Calculations on Cr2AlFrO8 (space group P-3m1) with r²SCAN+U yield a V/N of 17 Å^3/atom.